Computed values

At the DFT-LDA level, tetragonal Mg2Pt5P2 in P4/mmm shows a conventional cell volume (Z = 1) of 134.9 Å³.
According to r2SCAN+rVV10, trigonal MnCrTeI in P-3m1 has a unit cell volume of 215.9 Å³, a number of formula units Z of 2 and a volume per atom of 26.99 Å³.
At the r2SCAN+U level, orthorhombic CdVO3 in Cmcm shows a volume of the conventional unit cell (Z = 4) of 323.8 Å³ and a volume per atom of 16.19 Å³.
According to DFT (PBEsol), hcp Fe in P63/mmc has a unit cell volume of 19.58 Å³ and a number of atoms in the cell of 2.
At the hybrid DFT (HSE06) level, cubic LaSc3S4 in Pm-3m shows a cell volume (Z = 1) of 158.8 Å³.
According to r2SCAN+rVV10, tetragonal BaSrHfZrO6 in P4mm has a unit cell volume of 143.0 Å³ and a number of formula units Z of 1.
According to PET-OMat-S (machine-learned potential), monoclinic ScAl2B5N8 in Cm has a volume of the conventional unit cell (Z = 2) of 256.8 Å³ and a volume per atom of 8.025 Å³.
According to DFT (r2SCAN), tetragonal ScTi4Cu in P4/mmm has a unit cell volume of 104.8 Å³ and a number of atoms in the cell of 6.
At the MACE-MPA-0 (machine-learned potential) level, PrScOS2 in P4/nmm shows a conventional cell volume of 201.4 Å³ and a number of atoms in the cell of 10.
At the DFT (PBEsol) level, tetragonal Ti2NbVPt12 in I4/mmm shows a unit-cell volume (32 atoms) of 475.9 Å³.
At the DFT (PBEsol) level, tetragonal Fe4Ni5 in I4/m shows a cell volume V of 195.1 Å³ and a number of formula units Z of 2.
According to TPSS, cubic LiZnSn in F-43m has a unit-cell volume of 227.6 Å³ and a number of formula units Z of 4.